{"compound": "AgBaSi6", "space_group": "P4/mmm, #123", "method": "PET-OMat-S (machine-learned potential)", "lowest zone-center optical phonon frequency (negative if imaginary) [cm^-1]": 67.04}
{"compound": "AlBiO2S", "space_group": "P4mm, #99", "method": "MACE-MPA-0 (machine-learned potential)", "lowest zone-center optical phonon frequency (negative if imaginary) [cm^-1]": 122.9}
{"compound": "Sc2SeP", "space_group": "R-3m, #166", "method": "HISS", "lowest zone-center optical phonon frequency (negative if imaginary) [cm^-1]": 170.9}
{"compound": "AlCd2AgTe4", "space_group": "I-42m, #121", "system": "at 1.5 GPa", "method": "PET-MAD-S 1.6+D3(BJ) (machine-learned potential)", "lowest zone-center optical phonon frequency (negative if imaginary) [cm^-1]": 24.38}